Computed values

* NaPuSn2Te4 in P2/m: r²SCAN+rVV10 distance to the next valence band of its spin 0.16 eV
* AsGa3NP in Imm2: r²SCANh computed band gap 0.67 eV
* C4H17B11 in P2_1/m: r²SCAN+rVV10 nearest neighbours (C–H) 1.09 Å, nearest neighbours (H–B) 1.18 Å, nearest neighbours (C–C) 1.43 Å
* rutile GeO2 in P4_2/mnm, Cu_i diffusion, q=+2, unpaired electrons: 1: r2SCAN migration barrier (along [0 0 1]) 0.40 eV, upper bound on the migration barrier (in all three dimensions) 2.27 eV
* Al2Se2S in Imm2, at 300 K: r²SCAN+rVV10 lattice thermal conductivity within one 100 nm grain (a) 12 W/(m K), lattice thermal conductivity within one 100 nm grain (b) 5.5 W/(m K), lattice thermal conductivity within one 100 nm grain (c) 4.8 W/(m K)
* SrPt2Cd3 in P6/mmm: BEEF-vdW lowest optical phonon at the zone centre (negative if imaginary) 41.24 cm⁻¹
* CuInTe2(103)/AgGaTe2(103), lattice match 2: r²SCAN+rVV10 (remark: not checked against measurements) valence offset (film less substrate) 0.29 eV, conduction offset (film less substrate) -0.03 eV
* N3Ti4 in I4/mmm, at 2.5 GPa: r2SCAN change in volume -0.997 %
* Cs3S3Tm in C2/m: HSE06 (remark: 4f levels left out) computed least direct gap 3.47 eV, computed band gap with spin-orbit coupling 3.47 eV
* FOY in Fddd: r2SCAN gap slope with pressure 24.7 meV/GPa, computed gap slope with log volume -3.29 eV, computed least direct gap slope with log volume -3.54 eV, hydrostatic bulk modulus 133 GPa
* bixbyite In2O3, Ge–H defect pair (Ge_In–H_i): r2SCAN binding energy (positive if they attract) (Ge_In(+1) + H_i(+1) → Ge_In–H_i(+2)) -0.18 eV
* CoInMn2N in P4/mmm, +2% isotropic strain within the (001) plane: sX-LDA computed band gap 0.00 eV